First-principles data

TiSeS (space group P2₁/m) / r2SCAN+rVV10 / Re(ε) at 633 nm: -2.0 / imaginary part of the dielectric function at 633 nm: 15
Mg-Co-Ni-Ga compound MgCoNiGa (space group F4̄3m) / r2SCAN / Re(ε) at 633 nm: -7.4 / imaginary part of the dielectric function at 633 nm: 18